First-principles data

rev-vdW-DF2 run on orthorhombic LaFeO3 (Pnma) finished: magnetization M = 0.60 μ_B/atom; vs expt.: saturation moment per atom = 0.0088 μB (orthorhombic perovskite, single crystal, in a saturating field, weak ferromagnetic moment of canted antiferromagnet)
r²SCAN+rVV10 run on Ag2Se2SnTe (Cmc21) finished: electron band mass = 0.06 m0
r²SCAN + spin-orbit coupling run on Mn2SSe3 (P-3m1) finished: m_L(S) with spins along the c direction = 0.003 μB, m_L(S) with spins along the a direction = 0.002 μB
r²SCAN run on Li3RbS12U4 (Im-3) finished: electron band mass = 7.80 m0
r²SCAN run on Au3Ga2Y (C2/m) finished: minimum Au–Ga interatomic distance = 2.55 angstrom, minimum Y–Au interatomic distance = 3.06 angstrom
r²SCAN+rVV10 run on gallium(III) telluride (Ga2Te3) (Imm2), at a temperature of 600 K finished: 50% thermal conductivity accumulation frequency at 100 nm grain size = 42 cm^-1, 90% thermal conductivity accumulation frequency at 100 nm grain size = 77 cm^-1
r²SCAN+rVV10 run on amorphous HfSiOxNy (Hf:Si = 59:41, O:N = 67:33) (remark: a learned potential made the glass; this method failed its lab check; its conductivities tend to be low) finished: k_AF (T = 100 K) = 0.321 W/(m·K), k_AF (T = 150 K) = 0.438 W/(m·K), k_AF (T = 200 K) = 0.529 W/(m·K), k_AF (T = 250 K) = 0.599 W/(m·K), k_AF (T = 400 K) = 0.726 W/(m·K), k_AF (T = 500 K) = 0.770 W/(m·K)
PET-MAD-S 1.6 (machine-learned potential) run on calcium hexafluoroplumbate (CaPbF6) (R-3) (remark: without LO-TO splitting) finished: highest phonon wavenumber at q = 0 (without LO–TO splitting) = 553 cm^-1
r²SCAN run on Ca3N6Sc2Ta (C2/m) (remark: metallic, and in good metals electrons carry most of the heat) finished: B/G ratio = 1.51, longitudinal wave speed c_L = 7.83 km/s, sound velocity v_T (shear mode) = 4.64 km/s, average sound velocity = 5.14 km/s, Debye temp. = 657 K, theoretical minimum κ_L = 1.8 W/(m·K)
PET-OMat-S (machine-learned potential) run on In4SbAs3Sn4S4 (R3m) finished: E_form = -0.21 eV atom⁻¹
r²SCAN run on InLa2O6Sc (P21/c), at a temperature of 300 K finished: a-axis lattice thermal conductivity of a single 100 nm grain = 2.7 W/(m·K), single-grain lattice thermal conductivity κ_l (b axis, 100 nm grain) = 2.5 W/(m·K), grain-interior phonon thermal conductivity parallel to c at 100 nm grain size = 2.7 W/(m·K)
SCAN+rVV10 run on CdCsNaS2 (I-4m2) finished: mean atomic volume = 27.3 Å³ per atom
HSE06+BSE run on Ba2O3Zn (Immm) finished: ground-state direct-exciton binding energy = 0.547 eV, RI at 589 nm (incl. excitons) = 2.222
HSE06 run on Sr3Al2O6 (P21/c) finished: calculated band-gap energy = 4.66 eV; vs expt.: Sr3Al2O6 (Pa-3): band gap = 6.3 eV
r²SCAN run on MnSc2Zn3 (P63/mmc) finished: density of states at the Fermi energy = 0.67 per eV per atom
r²SCAN run on AlNi2Si3 (C2221) finished: reflectivity at 450 nm = 49 %, reflectivity at 550 nm = 48 %, reflectivity at 633 nm = 44 %, reflectivity at 650 nm = 44 %
r²SCAN run on mercury(II) hydroxide fluoride (Hg(OH)F) (P212121) finished: average ħω_LO = 43 meV
PET-MAD-S 1.6+D3(BJ) (machine-learned potential) run on AgCNO (P21/m), [100] axis strained uniaxially by -4.5% finished: lowest optical phonon frequency at Γ (imaginary shown as negative) = 37.84 cm^-1
r²SCAN run on Rb2PbBr4 (C2/m) finished: calculated density = 4.415 g cm⁻³, mean nearest-neighbour (NN) spacing = 3.161 angstrom, lattice parameter a = 13.84 angstrom, unit-cell parameter b = 4.542 angstrom, unit-cell parameter c = 9.334 angstrom, interaxial angle β in the conventional cell = 116.6 degrees
r²SCAN run on Ga31Mo6 (P-1) finished: Mo 4d projected DOS at the Fermi level (states/eV per Mo atom) = 0.55, Ga 4s projected DOS at the Fermi level (states/eV per Ga atom) = 0.035, Ga 4p projected DOS at the Fermi level (states/eV per Ga atom) = 0.21
r²SCAN with HSE06 band edges run on WSi2/3C-SiC(100) (remark: this method failed its lab check) finished: n-type barrier height = 0.66 eV, p-type barrier height = 1.56 eV
HSE06 run on F6FeZr (P-1) finished: calculated band-gap energy = 3.92 eV
sX-LDA run on InSb2Se (P-1), (0 1 0) surface plane, 7.0 Å thick film finished: calculated band-gap energy = 1.24 eV
r²SCAN run on LaO20Zr9 (P1) finished: C11 = 269 GPa, C12 = 146 GPa, C13 = 157 GPa, C22 = 358 GPa, C23 = 137 GPa, C33 = 329 GPa
r²SCAN run on Cu5Au6Sb (P2/m), 121Sb Mössbauer spectrum finished: δ(Sb) relative to InSb = -1.70 mm/s, eQV_zz(Sb) = 2.48 mm/s, antimony electric field gradient (V_zz) = -5.65 ×10²¹ V/m², Sb quadrupolar asymmetry parameter η_Q = 0.74
r²SCAN+U run on yttrium chromate(VI) (Y2Cr3O12) (Fddd) finished: magnetization M = 0.00 μ_B/atom
r²SCAN+rVV10 run on tetragonal YSi2(103) on BiGaO3(001) finished: shortest interatomic distance across the interface = 1.65 angstrom, interface dipole = -0.63 eV
r²SCAN run on Rb3PrO3 (Imma) finished: mean atomic volume = 23.7 Å³ per atom
r²SCAN+rVV10 with HSE06 band edges run on zinc telluride (ZnTe) (F-43m), P atom occupying a Te lattice site, Δμ at the growth limit of lowest defect ΔH_f finished: defect formation energy ΔH_D,q (q = +1, E_F = E_V) = 1.76 eV, defect formation energy ΔH_D,q (q = 0, E_F = E_V) = 1.01 eV, defect formation energy ΔH_D,q (q = -1, E_F = E_V) = 1.08 eV
r²SCAN+U+rVV10 run on manganese(III) sulfate (Mn2(SO4)3) (P-1) finished: calculated band-gap energy = 1.26 eV
HSE06 run on Cu3S3TaTe (R3m) finished: calculated minimum direct band gap = 3.156 eV
PBEsol+DMFT run on Au4InPbTi6 (I4/mmm) finished: highest long-lived on-site d-electron moment in the paramagnetic (PM) phase = 0.466 μB, largest instantaneous d-shell magnetic moment = 1.726 μB, quasi-particle mass in units of the bare band mass = 1.447